Computed values

[DFT-PBEsol] SiO2 (space group I4_1/amd), +0.5% uniaxial deformation along [100]: lowest q = 0 optical phonon frequency ν_opt (minus sign if imaginary) = -29.58 cm^-1, direction-averaged optical dielectric constant = 1.890, directionally averaged long-wavelength refractive index = 1.375; vs lab value: unstrained SiO2 (amorphous): electronic permittivity = 2.15 (high-frequency dielectric constant); unstrained SiO2 (quartz, P3121): refractive index = 1.544 (at 589 nm, birefringent)
[DFT-r2SCAN] Zn2CaTeO6 (space group R3) (remark: signs depend on the cell's orientation): SHG tensor component d31 = -1.40 pm/V, SHG tensor component d11 = 1.02 pm/V, SHG tensor component d33 = -0.46 pm/V, SHG tensor component d22 = 0.12 pm/V
[DFT-r2SCAN] Ba2LuCmO6 (space group Fm-3m): E_f = -3.08 eV atom⁻¹
[r²SCAN+rVV10] Tl5I3Br2 (space group C2/m): average Bader volume per Tl atom = 33.3 Å³, average Bader volume per I atom = 49.5 Å³, average Bader volume per Br atom = 39.0 Å³